Simulation summary

Calculations on cubic PbSc₃C (space group Pm3̄m) with r2SCAN yield a per-axis rms displacement of Sc atoms from equilibrium at 298 K of 0.073 angstrom, a per-axis rms displacement of Pb atoms from equilibrium at 298 K of 0.075 angstrom and a per-axis rms displacement of C atoms from equilibrium at 298 K of 0.068 angstrom.
Calculations on mullite-type Fe₄Bi₂O₉ with r2SCAN+U yield a per-axis rms displacement of Bi atoms from equilibrium at 298 K of 0.085 angstrom, a per-axis rms displacement of Fe atoms from equilibrium at 298 K of 0.076 angstrom and a per-axis rms displacement of O atoms from equilibrium at 298 K of 0.101 angstrom.
With r2SCAN+rVV10, we obtain for trigonal ordered W₀.₅Mo₀.₅TeSe (space group P3m1) a per-axis rms displacement of W atoms from equilibrium at 298 K of 0.070 angstrom, a per-axis rms displacement of Mo atoms from equilibrium at 298 K of 0.071 angstrom, a per-axis rms displacement of Te atoms from equilibrium at 298 K of 0.076 angstrom and a per-axis rms displacement of Se atoms from equilibrium at 298 K of 0.077 angstrom.
With r2SCAN, we obtain for monoclinic Al₄ZnO₇ (space group C2/c) a per-axis rms displacement of Zn atoms from equilibrium at 298 K of 0.083 angstrom, a per-axis rms displacement of Al atoms from equilibrium at 298 K of 0.071 angstrom and a per-axis rms displacement of O atoms from equilibrium at 298 K of 0.083 angstrom.
With r2SCAN, we obtain for Heusler GaNbNi₂ (space group Fm3̄m) a per-axis rms displacement of Ni atoms from equilibrium at 298 K of 0.127 angstrom, a per-axis rms displacement of Nb atoms from equilibrium at 298 K of 0.081 angstrom and a per-axis rms displacement of Ga atoms from equilibrium at 298 K of 0.085 angstrom.
With r2SCAN+rVV10, we obtain for orthorhombic MnMgBaTe₃ (space group Cmcm) a per-axis rms displacement of Ba atoms from equilibrium at 298 K of 0.127 angstrom, a per-axis rms displacement of Mg atoms from equilibrium at 298 K of 0.140 angstrom, a per-axis rms displacement of Mn atoms from equilibrium at 298 K of 0.121 angstrom and a per-axis rms displacement of Te atoms from equilibrium at 298 K of 0.116 angstrom.
Calculations on tetragonal Cr₄AlPdS₈ (space group I4̄m2) with r2SCAN yield a per-axis rms displacement of Pd atoms from equilibrium at 298 K of 0.098 angstrom, a per-axis rms displacement of Al atoms from equilibrium at 298 K of 0.080 angstrom, a per-axis rms displacement of Cr atoms from equilibrium at 298 K of 0.078 angstrom and a per-axis rms displacement of S atoms from equilibrium at 298 K of 0.080 angstrom.
Calculations on Co2GeO4 (space group R-3m) with r2SCAN+U yield a per-axis rms displacement of Co atoms from equilibrium at 298 K of 0.068 angstrom, a per-axis rms displacement of Ge atoms from equilibrium at 298 K of 0.058 angstrom and a per-axis rms displacement of O atoms from equilibrium at 298 K of 0.072 angstrom.
Calculations on saltonseaite (MnNaK₃Cl₆) with r2SCAN+U+rVV10 yield a per-axis rms displacement of K atoms from equilibrium at 298 K of 0.147 angstrom, a per-axis rms displacement of Na atoms from equilibrium at 298 K of 0.154 angstrom, a per-axis rms displacement of Mn atoms from equilibrium at 298 K of 0.118 angstrom and a per-axis rms displacement of Cl atoms from equilibrium at 298 K of 0.137 angstrom.
With r2SCAN+rVV10, we obtain for tetragonal Ca₂As (space group I4/mmm) a per-axis rms displacement of Ca atoms from equilibrium at 298 K of 0.112 angstrom and a per-axis rms displacement of As atoms from equilibrium at 298 K of 0.096 angstrom.
Calculations on tetragonal CrAg₆SiO₈ (space group I4₁/amd) with r2SCAN yield a per-axis rms displacement of Ag atoms from equilibrium at 298 K of 0.118 angstrom, a per-axis rms displacement of Cr atoms from equilibrium at 298 K of 0.091 angstrom, a per-axis rms displacement of Si atoms from equilibrium at 298 K of 0.086 angstrom and a per-axis rms displacement of O atoms from equilibrium at 298 K of 0.121 angstrom.
With r2SCAN+U, we obtain for tetragonal AlFeCoO₄ (space group P4₁22) a per-axis rms displacement of Co atoms from equilibrium at 298 K of 0.066 angstrom, a per-axis rms displacement of Fe atoms from equilibrium at 298 K of 0.065 angstrom, a per-axis rms displacement of Al atoms from equilibrium at 298 K of 0.061 angstrom and a per-axis rms displacement of O atoms from equilibrium at 298 K of 0.067 angstrom.